Simulation summary

Within SevenNet-0 (machine-learned potential), Tl$_3$CO$_3$F (P6$_3$/m, No. 176) is found to have a stiffness matrix element C44 of 2.87 GPa and a ν$_H$ of 0.329. Within DFT (r2SCAN), Ba$_2$HfZrN$_4$ (P4mm, No. 99) is found to have an average self-force constant of Ba of 77 N/m, an average self-force constant of Hf of 403 N/m, an average self-force constant of Zr of 381 N/m and an average self-force constant of N of 179 N/m. Within rev-vdW-DF2, barium vanadium sulfide (Pm$\bar{3}$m, No. 221) (under an applied pressure of 6 GPa) (remark: doubtful) is found to have a net magnetic moment μ of 0.05 μB per atom. ordered Ba$_{0.8}$Sr$_{0.2}$O (I4/m, No. 87) (applied [110]–[001] shear of +3.38%) was studied in DFT-PBEsol (remark: without LO-TO splitting), where its highest optical phonon frequency at Γ equals 301 1/cm. The (10$\bar{1}$1) facet of Bi$_6$MgO$_{12}$ (R$\bar{3}$, No. 148) was studied in DFT (r2SCAN), where its surface energy equals 0.14 J m⁻². Within DFT-PBEsol, In2Ga5PSb6 (R3m) (at 0.5 GPa) is found to have a mean atomic volume of 28.7 Å³/atom. Within r2SCAN+U, ludwigite-type Ni$_2$GaO$_2$(BO$_3$) is found to have a calculated density of 5.46 g cm⁻³ and a decomposition energy ΔE$_d$ (compound minus competing phases) of 22 meV per atom. Y$_2$Rh$_3$GaSi$_4$ (P$\bar{4}$m2, No. 115) was studied in DFT (r2SCAN), where its unscreened plasma frequency equals 4.56 eV, its Fermi-surface rms average of v$_F$ equals 5.78 ×10⁵ m/s, its ρ·λ equals 14.4 ×10⁻¹⁶ Ω m², its lowest plasma frequency ω$_p$ equals 2.66 eV, its largest principal plasma frequency equals 5.25 eV and its product of resistivity and electron mean free path along the most favourable axis equals 11.1 ×10⁻¹⁶ Ω m².